r2SCAN gives MoGeO₂ (space group C2/m, no. 12) (under biaxial strain of -3% in the (010) plane) a lowest optical phonon at the zone centre (negative if imaginary) of 68.77 cm⁻¹.
r2SCAN predicts that V₄GaGe (space group P4/mmm, no. 123) has a nearest neighbours (V–V) of 2.58 Å, a nearest neighbours (V–Ge) of 2.64 Å and a nearest neighbours (V–Ga) of 2.68 Å.
r2SCAN predicts that LaRu₂Si₂ (space group I4/mmm, no. 139) has a percent change of axes for 1 percent of volume (a) of 0.20 and a percent change of axes for 1 percent of volume (c) of 0.59.
r²SCAN shifted to the HSE06 gap gives V₉Te₈ (space group P1, no. 1) a refractive index at 589 nm (nearly perpendicular to the ac plane) of 3.95, a refractive index at 589 nm (nearly perpendicular to the bc plane) of 3.97 and a refractive index at 589 nm (at 7° from c) of 4.32.
HSE06 gives Zn₄MnSe₅ (space group R3m, no. 160) a calculated least direct gap of 2.49 eV.
r2SCAN predicts that Sc₂Ru₂Si₂C (space group C2/m, no. 12) has a volume of 15.2 Å³ per atom.
PBEsol gives Rb₂CuCrI₆ (space group P3̄m1, no. 164) a net magnetic moment of 0.30 μB per atom.
CHGNet 0.3.0+D3(BJ) (machine-learned potential) predicts that SO2 (space group P42/mbc) has a lowest optical phonon at the zone centre (negative if imaginary) of -386.2 cm⁻¹.